Computed values

formula & functional & ν (Hill average) & experimental value \\
\hline
face-centered cubic Li & AM05 & 0.289 & Li (Im-3m): Poisson's ratio 0.362 \\